According to r2SCAN+rVV10 with HSE06 band edges, Sb on Sn's site in Ag2SnSeS2 (Cmc21) has a ZPL energy for hole capture by the 0 charge state of 0.53 eV, a reorganization energy for hole capture by the q = 0 defect of 0.17 eV, an average phonon energy for hole capture in charge state 0 of 18 meV, a HR factor S, lower limit (h⁺ capture, charge state 0) of 10.0, a classical nonradiative hole-trapping barrier (defect charge 0 before capture) of 0.18 eV and a vertical emission energy for radiative hole capture by the 0 state of 0.36 eV.

According to r2SCAN with HSE06 band edges, a N atom occupying an O lattice site (N(O)) in barium scandium oxide (Ba3Sc4O9) (#166) (18h position, fractional coordinates 0.16, 0.84, 0.78) has a zero-phonon energy for electron capture at a centre of charge 0 of 3.03 eV.

According to r2SCAN with HSE06 band edges, a Mg atom occupying an In lattice site (Mg(In)) in Ba2FInO3 (#129) (remark: further charges may be stable) has a zero-phonon energy for electron capture at a centre of charge 0 of 2.87 eV, a relaxation energy E_rel (electron capture, initial charge 0) of 0.93 eV, an average vibrational quantum for electron capture by a centre of charge 0 of 40 meV, a Huang–Rhys factor (lower bound) for electron capture in the 0 charge state of 23.4, a classical CC-diagram barrier to nonradiative electron trapping by a defect of charge 0 of 1.01 eV and a luminescence band maximum for radiative capture of an electron by the defect with charge 0 of 1.94 eV.

At the r2SCAN+rVV10 with HSE06 band edges level, a N atom occupying a S lattice site (N(S)) in perovskite BaS3Zr (Wyckoff 4c, x = 0.5, y = 0.25, z = 0.56) shows a zero-phonon energy for electron capture at a centre of charge 0 of 1.12 eV, a relaxation energy E_rel (electron capture, initial charge 0) of 0.45 eV, an average vibrational quantum for electron capture by a centre of charge 0 of 27 meV, a Huang–Rhys factor (lower bound) for electron capture in the 0 charge state of 16.6, a classical CC-diagram barrier to nonradiative electron trapping by a defect of charge 0 of 0.24 eV and a luminescence band maximum for radiative capture of an electron by the defect with charge 0 of 0.66 eV.

At the r2SCAN with HSE06 band edges level, interstitial Cu in delafossite LaCuO2 (R-3m) (remark: further charges may be stable) shows a ZPL energy for hole capture by the 0 charge state of 2.70 eV, a reorganization energy for hole capture by the q = 0 defect of 0.77 eV, a vertical emission energy for radiative hole capture by the 0 state of 1.92 eV and an emission linewidth at 300 K for hole capture by the 0 charge state of 0.50 eV.

At the r2SCAN with HSE06 band edges level, a N atom occupying an O lattice site (N(O)) in magnesium cadmium zinc oxide (Mg6CdZnO8) (#123) (2f position, fractional coordinates 0, 0.5, 0) shows a zero-phonon energy for electron capture at a centre of charge 0 of 1.83 eV, a relaxation energy E_rel (electron capture, initial charge 0) of 0.68 eV, an average vibrational quantum for electron capture by a centre of charge 0 of 71 meV, a Huang–Rhys factor (lower bound) for electron capture in the 0 charge state of 9.6, a classical CC-diagram barrier to nonradiative electron trapping by a defect of charge 0 of 0.48 eV and a luminescence band maximum for radiative capture of an electron by the defect with charge 0 of 1.15 eV.

At the r2SCAN+rVV10 with HSE06 band edges level, Se vacancy in CdZnSe2 (P3m1) (site 1b at 1/3 2/3 0.85) (remark: further charges may be stable) shows a zero-phonon energy for electron capture at a centre of charge +2 of 1.02 eV and a classical CC-diagram barrier to nonradiative electron trapping by a defect of charge +2 of 0.01 eV.

At the r2SCAN with HSE06 band edges level, a vanadium atom occupying an Y lattice site in N5Si3Y (#19) (remark: further charges may be stable) shows a ZPL energy for hole capture by the -1 charge state of 2.61 eV, a reorganization energy for hole capture by the q = -1 defect of 0.77 eV, an average phonon energy for hole capture in charge state -1 of 66 meV, a HR factor S, lower limit (h⁺ capture, charge state -1) of 11.8 and a vertical emission energy for radiative hole capture by the -1 state of 1.83 eV.

According to r2SCAN with HSE06 band edges, N on O's site in Ba3(BO3)As (P63/mmc) (remark: further charges may be stable) has a zero-phonon energy for electron capture at a centre of charge 0 of 1.66 eV, a relaxation energy E_rel (electron capture, initial charge 0) of 0.65 eV, an average vibrational quantum for electron capture by a centre of charge 0 of 65 meV, a Huang–Rhys factor (lower bound) for electron capture in the 0 charge state of 10.0 and a luminescence band maximum for radiative capture of an electron by the defect with charge 0 of 1.01 eV.

According to r2SCAN with HSE06 band edges, Cl on O's site in M-type LuTaO4 (C2/c) (site 8f at 0.16 0.29 0.66) (remark: further charges may be stable) has a ZPL energy for hole capture by the 0 charge state of 4.23 eV, a reorganization energy for hole capture by the q = 0 defect of 1.05 eV, an average phonon energy for hole capture in charge state 0 of 64 meV, a HR factor S, lower limit (h⁺ capture, charge state 0) of 16.4, a classical nonradiative hole-trapping barrier (defect charge 0 before capture) of 2.41 eV and a vertical emission energy for radiative hole capture by the 0 state of 3.18 eV.

At the r2SCAN with HSE06 band edges level, Sb on Te's site in MgGeTeO6 (P-31c) (remark: further charges may be stable) shows a zero-phonon energy for electron capture at a centre of charge 0 of 3.01 eV, a relaxation energy E_rel (electron capture, initial charge 0) of 1.25 eV, an average vibrational quantum for electron capture by a centre of charge 0 of 60 meV, a Huang–Rhys factor (lower bound) for electron capture in the 0 charge state of 20.9, a classical CC-diagram barrier to nonradiative electron trapping by a defect of charge 0 of 0.62 eV and a luminescence band maximum for radiative capture of an electron by the defect with charge 0 of 1.76 eV.

According to r2SCAN+rVV10 with HSE06 band edges, Te on the Cd site (Te(Cd)) in Cd2SeTe (#115) (remark: further charges may be stable) has a zero-phonon energy for electron capture at a centre of charge +1 of 0.86 eV, a relaxation energy E_rel (electron capture, initial charge +1) of 0.55 eV, an average vibrational quantum for electron capture by a centre of charge +1 of 13 meV and a classical CC-diagram barrier to nonradiative electron trapping by a defect of charge +1 of 0.04 eV.